Simulation summary

Q: What does SOGGA11 give for InSbSeTe$_2$ (R$\bar{3}$m) (R$\bar{3}$m-type order, 0% pairs of dissimilar atoms) (remark: doubtful: it includes the strain energy of another functional's geometry)?
A: The energy difference ΔE with respect to the R$\bar{3}$m arrangement having 33% dissimilar-atom pairs is 14.10 meV/atom.